GeLaPt in I4_1md; DFT-PBEsol; London penetration depth λ_L in the clean limit 93 nm; clean-limit coherence length 53 nm